Simulation summary

amorphous 44.9La2O3·55.1SiO2 by r2SCAN (remark: a learned potential made the glass) => static k value 16.844
Cs3AuI2 in I4/mmm by PBEsol => orientationally averaged effective hole mass (harmonic average) 1.122 m₀, Hill-averaged shear modulus G_H 4.44 GPa, isotropic Young's modulus in the Voigt–Reuss–Hill (VRH) scheme 11.56 GPa, elastic stiffness c11 15.60 GPa, elastic stiffness c12 11.54 GPa
RbClO4 in Pnma, electrons by HSE06 with spin–orbit coupling => (PF/τ)_max (600 K) 8.4 ×10¹⁰ W/(m K² s), (PF/τ)_max (900 K) 15 ×10¹⁰ W/(m K² s)
BaMgAu2V2O8 in P-3 by HSE06 => density ρ 6.703 g/cm^3, mean NN distance 1.895 angstrom, a-axis lattice constant 5.456 angstrom, c 7.548 angstrom, average Au-site bond length (4 nearest neighbors) 2.352 angstrom
calcium metagermanate in R-3 by r2SCAN => V_zz at the Ca nucleus 0.113 ×10²¹ V/m², EFG asymmetry (Ca) 0.00, magnitude of the Ca quadrupole coupling constant 0.111 MHz, maximum calcium nuclear quadrupole resonance (NQR) frequency 0.024 MHz, V_zz at the Ge nucleus 0.83 ×10²¹ V/m², EFG asymmetry (Ge) 0.00
SrTiH5 in Pnma by r²SCAN shifted to the HSE06 gap => refractive index n (λ → ∞) 2.43, high-frequency dielectric constant 5.93, refractive index n (λ = 589 nm) 3.36, long-wavelength refractive-index anisotropy 0.765, birefringence at a wavelength of 589 nm 2.519, direct absorption onset at α = 1 μm⁻¹ 1.87 eV
Co5B16 in Pmma by r2SCAN => modulus of rigidity (G) 187 GPa, elastic modulus 457 GPa
Cd3Ti5N4 in P6_3/mmc, plane: (0 0 1), along: 1 0 0 by r2SCAN => ideal strength τ_max for (001)[100] shear 3.8 GPa, shear strain corresponding to the ideal shear strength 6 %
Ag9ZnIn2 in P4/mmm, neutral In antisite on the Ag site (site 3 of 4), 24-site supercell by PBEsol => density of states within about 0.4 eV of the Fermi energy 0.269 states/eV per atom
C18H30CoN8O10 in P-1 by r²SCAN+rVV10 => bulk modulus divided by modulus of rigidity 2.66, longitudinal elastic wave velocity (v_l) 4.17 km s⁻¹, transverse elastic wave velocity v_t 2.09 km s⁻¹, average speed of sound 2.34 km s⁻¹, θ_Debye 340 K, minimum lattice thermal conductivity 1.1 W/(m·K)
TiCoSi in P-62m by PBEsol+DMFT at 600 K with a fixed double counting, paramagnetic => DMFT-calculated electronic gap of the paramagnet 0.0 eV, effective mass enhancement from dynamical mean-field theory 1.33, Sommerfeld coefficient γ per formula unit from DMFT 7.8 mJ/(mol K²), largest equal-time local moment ⟨m_z²⟩^(1/2) from dynamical mean-field theory (DMFT) 1.61 Bohr magnetons, largest long-lived local moment of the paramagnet along a single axis from dynamical mean-field theory 0.20 Bohr magnetons
LaRuSn in Pnma by r2SCAN => imaginary part of the interband dielectric function at 3 eV 14, imaginary part of the interband dielectric function at 5 eV 11
Cd3MoN4 in Pmn2_1 by LDA (remark: doubtful) => orientationally averaged effective hole mass (harmonic average) 1.294 m₀
P63/mmc Zr(10-11) on P21/c As2Se3(010) by r²SCAN+rVV10 (remark: this method failed a lab check: work of separation) => ideal work of separation (W_sep) 3.81 J m-2
Mg3CdZn4S8 in Cm, neutral Cu interstitial, 32-atom cell by HSE06 => computed highest occupied to lowest unoccupied eigenvalue gap 0.000 eV
CuAl in I4_1/amd by r2SCAN => stiffness coefficient c11 165 GPa, stiffness coefficient c12 130 GPa, stiffness coefficient c13 83.9 GPa, stiffness coefficient c33 214 GPa, stiffness coefficient c44 18.8 GPa, stiffness coefficient c66 35.8 GPa
NbWSi4 in C2/m by r2SCAN => 450 nm reflectance 49 %, 550 nm reflectance 51 %, 633 nm reflectance 43 %, 650 nm reflectance 43 %
Mg5Au2Zn in Pbam by r2SCAN => unscreened Drude plasma energy 6.32 eV, lowest of the three principal unscreened plasma energies 6.13 eV, lowest plasmon frequency 11.08 eV, quasi-static Q_LSPR (−ε_1/ε_2) at 633 nm 1.6, absorptance averaged over the solar spectrum in the opaque limit 17 %, luminous transmittance of a 10 nm thick film 23 %
Hf3N2 in R-3c by r2SCAN => maximum ρλ over the transport axes 28.5 ×10⁻¹⁶ Ω m²
InSb2Se, neutral In vacancy in a sheet, 36-site supercell by BLYP (remark: doubtful) => work function φ 4.98 eV
Li4RaP2 in R-3m by r2SCAN => mean atoms-in-molecules (AIM) basin volume for Li 3.9 Å3, mean atoms-in-molecules (AIM) basin volume for Ra 32.9 Å3, mean atoms-in-molecules (AIM) basin volume for P 45.8 Å3
PbZn3Hg2S5Se in Cm by LDA => ΔH_f -0.57 eV atom⁻¹
CaTa2Ru3 in P4/mmm by r2SCAN => ΔH_f -0.34 eV atom⁻¹
Ca2VO4, thin (010)-oriented layer, ~14 Å thick, indexed on the ordered crystal's axes, outermost Ca replaced by Sr by HSE12s => total magnetic moment per atom 0.14 μ_B/atom